When BiZr₂O₂ (I4/mmm) is calculated with DFT-r2SCAN, the G is 72 GPa and the modulus of elasticity is 185 GPa.
We ran DFT-r2SCAN on AgNiSnS4 (Imma) and found that its magnetic moment at the Ni site is 0.93 μ_B.
When Hf₂Rh₄Pt₂B (I4/mmm) is calculated with DFT-r2SCAN, the σ_abs/V for a small spherical nanoparticle in water at λ = 400–700 nm is 8.6 μm²/μm³ and the σ_abs/V for a small spherical nanoparticle in water at λ = 700–1350 nm is 3.1 μm²/μm³.
We ran DFT-r2SCAN on Zr₂PdAl₃ (P6₃/mmc) and found that its intraband plasma frequency is 3.38 eV, its vF,rms is 3.98 ×10⁵ m/s, its ρ0 × λ is 18.1 ×10⁻¹⁶ Ω m², its minimum plasma frequency is 2.90 eV, its max. plasma freq. is 4.17 eV and its product of resistivity and electron mean free path along the most favourable axis is 12.0 ×10⁻¹⁶ Ω m².